First-principles data

r2SCAN+rVV10 run on rhombohedral ScBiSe2 in R-3m finished: plasma energy (minimum over polarisation directions) = 0.72 eV, ratio of the second-largest to the largest principal plasma energy = 1, planar-surface α_s = 53 %, light transmittance τ_v of a layer of thickness 10 nm under daylight illumination = 37 %, −ε_1/ε_2 at 633 nm = 0.00, reflectance at 633 nm = 37 %
r2SCAN+rVV10 run on tetragonal In14LaAs in P4/mmm, wavelength: 532, thickness: 10 finished: plasma energy (minimum over polarisation directions) = 2.36 eV, ratio of the second-largest to the largest principal plasma energy = 1, reflectance at 532 nm = 88 %, −ε_1/ε_2 at 532 nm = 2.56, L* = 95, a* value = 0.00
r2SCAN meta-GGA run on spinel LiTi2O4 in Fd-3m finished: plasma energy (minimum over polarisation directions) = 2.20 eV, ratio of the second-largest to the largest principal plasma energy = 1, planar-surface α_s = 76 %, light transmittance τ_v of a layer of thickness 10 nm under daylight illumination = 98 %, −ε_1/ε_2 at 633 nm = 0.00, reflectance at 633 nm = 3 %
r2SCAN+rVV10 run on tetragonal TiAlN2 in P4/nmm finished: plasma energy (minimum over polarisation directions) = 0.54 eV, ratio of the second-largest to the largest principal plasma energy = 1, planar-surface α_s = 45 %, light transmittance τ_v of a layer of thickness 10 nm under daylight illumination = 71 %, −ε_1/ε_2 at 633 nm = 0.00, reflectance at 633 nm = 58 %
r2SCAN meta-GGA run on trigonal Rb9Cs8O4 in P-3, wavelength: 633, thickness: 10 finished: plasma energy (minimum over polarisation directions) = 0.31 eV, ratio of the second-largest to the largest principal plasma energy = 1, optical transmission window width above the lowest-energy plasmon = 2.01 eV, reflectance at 633 nm = 46 %, −ε_1/ε_2 at 633 nm = 1.08, L* = 58
r2SCAN meta-GGA run on W4MoReO16F2 in C2/m finished: plasma energy (minimum over polarisation directions) = 2.48 eV, ratio of the second-largest to the largest principal plasma energy = 0.99, planar-surface α_s = 54 %, light transmittance τ_v of a layer of thickness 200 nm under daylight illumination = 11 %, −ε_1/ε_2 at 555 nm = 0.00, reflectance at 555 nm = 9 %